{"formula": "SnCa2SiTe6", "sg": "C2/m", "xc": "r²SCAN", "volume of the conventional unit cell [Å³]": 1452, "number of atoms in the cell": 40}
{"formula": "AlGaIn2O6", "sg": "R-3", "xc": "GGA-PBEsol", "unit cell volume (hexagonal axes) [Å³]": 316.0, "number of atoms in the cell": 30}
{"formula": "Ga2SiS2", "sg": "R3m", "xc": "r²SCAN+D4", "unit-cell volume (hexagonal axes) [Å³]": 643.2, "number of formula units Z": 6}
{"formula": "SrBaKO6At", "sg": "F-43m", "xc": "PET-MAD-S 1.6 (machine-learned potential)", "cell volume [Å³]": 669.4, "number of atoms in the cell": 40}
{"formula": "SnTi2PbO6", "sg": "P4/mmm", "xc": "LDA+U", "cell volume [Å³]": 119.2, "number of formula units Z": 1}
{"formula": "Rb4ZrTiP4", "sg": "I222", "xc": "GGA-PBEsol", "unit-cell volume [Å³]": 644.4, "number of atoms in the cell": 20}
{"formula": "Bi4Al2CaBa", "sg": "Imma", "xc": "GGA-PBEsol", "unit cell volume [Å³]": 932.5, "number of formula units Z": 4}
{"formula": "SnCuY", "sg": "P4/nmm", "xc": "r²SCAN", "unit-cell volume [Å³]": 131.9, "number of atoms in the cell": 6}
{"formula": "SnBi5S5", "sg": "C2/m", "xc": "PET-OMat-S (machine-learned potential)", "volume of the conventional unit cell [Å³]": 631.5, "number of atoms in the cell": 22}
{"formula": "Sr3GeO", "sg": "Imma", "xc": "HSE", "cell volume (Z = 4) [Å³]": 516.9}
{"formula": "ZrCl2", "sg": "R-3m", "xc": "HSE06+D3", "conventional cell volume (hexagonal axes, 18 atoms) [Å³]": 366.8, "volume per atom [Å³]": 20.38}
{"formula": "Zn2Hg2SeTe3", "sg": "P3m1", "xc": "PET-OMAD-S (machine-learned potential)", "volume of the conventional unit cell (8 atoms) [Å³]": 238.6}
{"formula": "In3Al3Co8Mn2", "sg": "Pm", "xc": "SevenNet-0 (machine-learned potential)", "unit cell volume [Å³]": 207.6, "number of formula units Z": 1}
{"formula": "InCs5Te3", "sg": "P1", "xc": "r²SCAN", "unit cell volume [Å³]": 475.1, "number of atoms in the cell": 9}
{"formula": "Al3Ga4Ba", "sg": "P4/mmm", "xc": "r²SCAN", "unit cell volume (8 atoms) [Å³]": 172.6}
{"formula": "Bi2O2Se", "sg": "I4/mmm", "xc": "GGA-PBE", "unit cell volume [Å³]": 190.9, "number of atoms in the cell": 10}